{"compound": "GaZnSrBa", "space_group": "R3m", "method": "DFT-r2SCAN", "volume of the conventional unit cell (hexagonal axes, Z = 3) [Å³]": 447.6, "volume per atom [Å³]": 37.30}
{"compound": "Ga4In2P3Sb3", "space_group": "P3m1", "method": "DFT-PBEsol", "volume of the conventional unit cell (12 atoms) [Å³]": 312.4}
{"compound": "Ga2Pt3Sb2", "space_group": "C2/m", "method": "DFT-PBE", "unit cell volume (14 atoms) [Å³]": 286.0}
{"compound": "zinc hexafluorogermanate (ZnGeF6)", "space_group": "R-3", "method": "DFT-HSE06", "unit-cell volume (hexagonal axes) [Å³]": 303.1, "number of formula units Z": 3}
{"compound": "Al4PdFe3", "space_group": "P4/mmm", "method": "DFT-r2SCAN", "unit cell volume [Å³]": 104.1, "number of atoms in the cell": 8}
{"compound": "CrKSb4", "space_group": "Pnma", "method": "DFT-PBE", "conventional cell volume (24 atoms) [Å³]": 725.3}
{"compound": "AgRbF5", "space_group": "C2/m", "method": "DFT-PBEsol", "remark": "doubtful: two programs disagree under PBEsol", "cell volume (14 atoms) [Å³]": 230.5, "volume per atom [Å³]": 16.46}
{"compound": "Ta4Ni3PtSi4", "space_group": "P-43m", "method": "mBEEF", "unit cell volume (Z = 1) [Å³]": 182.6}
{"compound": "ordered Mg0.5Cd0.5O", "space_group": "Pna2_1", "method": "HSEsol", "cell volume (16 atoms) [Å³]": 216.2, "volume per atom [Å³]": 13.51}
{"compound": "FeTaGe", "space_group": "Pnma", "method": "DFT-PBEsol", "volume of the unit cell (Z = 4) [Å³]": 166.1, "volume per atom [Å³]": 13.84}
{"compound": "Na5CoO5C", "space_group": "Pmm2", "method": "DFT-r2SCAN", "volume of the unit cell (12 atoms) [Å³]": 176.8}
{"compound": "Hf2Cs2O5", "space_group": "C2/m", "method": "DFT-r2SCAN", "unit-cell volume (18 atoms) [Å³]": 365.8}
{"compound": "bcc nickel", "method": "DFT-PBE", "unit cell volume [Å³]": 22.04, "number of atoms in the cell": 2}
{"compound": "AgKTe", "space_group": "P-6m2", "method": "rSCAN", "unit cell volume [Å³]": 97.25, "number of atoms in the cell": 3}
{"compound": "Ti2Al3Ta2", "space_group": "R-3m", "method": "DFT-PBEsol", "volume of the unit cell (hexagonal axes) [Å³]": 338.7, "number of atoms in the cell": 21, "volume per atom [Å³]": 16.13}
{"compound": "T′-La2PdO4", "space_group": "I4/mmm", "method": "DFT-PBE", "unit cell volume [Å³]": 211.3, "number of formula units Z": 2}
{"compound": "Zn2CdMgSe2S2", "space_group": "C2", "method": "DFT (LDA)", "unit-cell volume [Å³]": 363.7, "number of formula units Z": 2}
{"compound": "Pb2SSe", "space_group": "Fd-3m", "method": "DFT-PBEsol", "volume of the conventional unit cell [Å³]": 1730, "number of formula units Z": 16}
{"compound": "MgNi4Ge", "space_group": "P-6m2", "method": "vdW-DF", "unit cell volume (Z = 1) [Å³]": 76.93, "volume per atom [Å³]": 12.82}
{"compound": "CdZn2Pb3S3Se3", "space_group": "Cm", "method": "MACE-MPA-0 (machine-learned potential)", "cell volume (Z = 2) [Å³]": 700.2}
{"compound": "Au2Pt2Ca3", "space_group": "R3", "method": "DFT-r2SCAN", "unit cell volume (hexagonal axes) [Å³]": 912.2, "number of formula units Z": 6, "volume per atom [Å³]": 21.72}
{"compound": "InScLa2O6", "space_group": "C2/m", "method": "DFT-r2SCAN", "cell volume V [Å³]": 274.2, "number of formula units Z": 2}
{"compound": "C17H18N2S2", "space_group": "P-1", "method": "r2SCAN+rVV10", "volume of the conventional unit cell (78 atoms) [Å³]": 761.3, "volume per atom [Å³]": 9.760}
{"compound": "Ge2O3H2", "space_group": "R-3", "method": "SevenNet-0+D3(BJ) (machine-learned potential)", "volume of the conventional unit cell (hexagonal axes) [Å³]": 1119, "number of atoms in the cell": 84, "volume per atom [Å³]": 13.32}